Computed values

formula & symmetry & theory & result \\
\hline
Ca6Cd2N (calcium cadmium nitride) & Fm-3m & HSE06 & unit cell volume 1052 Å³; number of formula units Z 4 \\
V2Zn2C (vanadium zinc carbide) & R-3m & PET-OMat-S (machine-learned potential) & cell volume V (hexagonal axes, Z = 3) 191.4 Å³ \\